{"formula": "Ta2VNbC2", "sg": "P3m1, no. 156", "xc": "MACE-MPA-0 (machine-learned potential)", "wavenumber of the lowest-lying optical phonon at the Brillouin zone centre (negative if imaginary) [cm-1]": 69.42}
{"formula": "HfWRuC", "sg": "P-6m2, no. 187", "xc": "GGA-PBEsol", "wavenumber of the lowest-lying optical phonon at the Brillouin zone centre (negative if imaginary) [cm-1]": 47.79}
{"formula": "LiAlH4 (lithium aluminum hydride)", "sg": "P-43m, no. 215", "xc": "GGA-PBEsol", "wavenumber of the lowest-lying optical phonon at the Brillouin zone centre (negative if imaginary) [cm-1]": 247.0, "direction-averaged optical dielectric constant": 3.387}
{"formula": "TiRu3Ta2", "sg": "P-3m1", "xc": "MACE-MPA-0 (machine-learned potential)", "wavenumber of the lowest-lying optical phonon at the Brillouin zone centre (negative if imaginary) [cm-1]": 102.2}
{"formula": "beta-silver iodide", "xc": "GGA-PBEsol", "wavenumber of the lowest-lying optical phonon at the Brillouin zone centre (negative if imaginary) [cm-1]": 19.27}
{"formula": "RuAl6", "sg": "R-3", "xc": "GGA-PBEsol", "wavenumber of the lowest-lying optical phonon at the Brillouin zone centre (negative if imaginary) [cm-1]": 141.6, "phonon-limited basal-plane resistivity at 300 K [μΩ·cm]": 19.89, "ρ_c (phonon-limited, 300 K) [μΩ·cm]": 19.04, "dimensionless electron–phonon coupling λ_el-ph": 0.290, "electron MFP at 300 K [nm]": 12.56}
{"formula": "Mg3Sb2 (magnesium antimonide)", "sg": "P-3m1, no. 164", "xc": "r²SCAN", "wavenumber of the lowest-lying optical phonon at the Brillouin zone centre (negative if imaginary) [cm-1]": 77.59}
{"formula": "rock-salt TiN", "sg": "Fm-3m", "case": "+2.4% biaxial strain in the (001) plane", "xc": "GGA-PBE", "wavenumber of the lowest-lying optical phonon at the Brillouin zone centre (negative if imaginary) [cm-1]": 433.9}